Computed values

Crystal & Space group & Functional & Result \\
\hline
Sr3Ga2Al3 & P63/mmc & r²SCAN & quadrupole coupling size (Al) 2.48 MHz; highest NQR line (Al) 0.685 MHz \\
LaAgZnGe$_2$ & No. 119 & r²SCAN & quadrupole coupling size (Ge) 43.5 MHz; highest NQR line (Ge) 7.15 MHz \\
BaCaGa2 & Pnma & r²SCAN & quadrupole coupling size (Ca) 3.20 MHz; highest NQR line (Ca) 0.646 MHz; field gradient Vzz (Ga) 5.59 ×10²¹ V/m²; field gradient's asymmetry (Ga) 0.71; quadrupole coupling size (Ga) 23.1 MHz; highest NQR line (Ga) 12.5 MHz \\
SrRuAsF & P4/nmm & r²SCAN & quadrupole coupling size (Ru) 46.0 MHz; highest NQR line (Ru) 13.8 MHz; field gradient Vzz (As) -6.04 ×10²¹ V/m²; field gradient's asymmetry (As) 0.00; quadrupole coupling size (As) 45.4 MHz; highest NQR line (As) 22.7 MHz \\
NiCu2Au & Pmmm & r²SCAN & quadrupole coupling size (Cu) 1.91 MHz; highest NQR line (Cu) 0.955 MHz \\
SrPt$_2$AlSn & No. 11 & r²SCAN & quadrupole coupling size (Al) 2.07 MHz; highest NQR line (Al) 0.621 MHz; field gradient Vzz (Sn) 1.60 ×10²¹ V/m² \\
CaCrF$_5$ & No. 14 & r2SCAN+U & quadrupole coupling size (Cr) 18.0 MHz; highest NQR line (Cr) 9.01 MHz \\
Ca$_2$ScRh$_5$B$_2$ & No. 127 & r²SCAN & quadrupole coupling size (Sc) 5.09 MHz; highest NQR line (Sc) 1.09 MHz; field gradient Vzz (B) 0.20 ×10²¹ V/m²; field gradient's asymmetry (B) 0.28; quadrupole coupling size (B) 0.198 MHz; highest NQR line (B) 0.100 MHz \\
TiMn2Rh3 & P4/mmm & r²SCAN & quadrupole coupling size (Mn) 1.46 MHz; highest NQR line (Mn) 0.438 MHz \\
CoSCl & C2/m & r2SCAN+rVV10 & quadrupole coupling size (S) 9.17 MHz; highest NQR line (S) 4.85 MHz; field gradient Vzz (Cl) 4.78 ×10²¹ V/m²; field gradient's asymmetry (Cl) 0.09; quadrupole coupling size (Cl) 9.45 MHz; highest NQR line (Cl) 4.73 MHz \\
ScTiNi$_2$H$_6$ & No. 38 & r²SCAN & quadrupole coupling size (Ti) 8.35 MHz; highest NQR line (Ti) 1.74 MHz \\
PtIn3Ga3Ge2 & P-62m & r²SCAN & quadrupole coupling size (Ga) 14.2 MHz; highest NQR line (Ga) 8.19 MHz; field gradient Vzz (Ge) 1.19 ×10²¹ V/m²; field gradient's asymmetry (Ge) 0.00; quadrupole coupling size (Ge) 5.64 MHz; highest NQR line (Ge) 0.940 MHz \\
Ba$_2$Cu$_3$ZnF$_{14}$ & No. 15 & r²SCAN & quadrupole coupling size (Zn) 12.4 MHz; highest NQR line (Zn) 3.48 MHz \\
CsInF4 & Pbcm & r²SCAN & quadrupole coupling size (In) 252 MHz; highest NQR line (In) 42.0 MHz \\
TiNiPdAu & No. 119 & r²SCAN & quadrupole coupling size (Ni) 2.10 MHz; highest NQR line (Ni) 1.05 MHz; field gradient's asymmetry (Pd) 0.00 \\
ScCoIrSi$_2$ & No. 119 & r²SCAN & quadrupole coupling size (Co) 21.5 MHz; highest NQR line (Co) 4.62 MHz; field gradient Vzz (Si) -0.87 ×10²¹ V/m² \\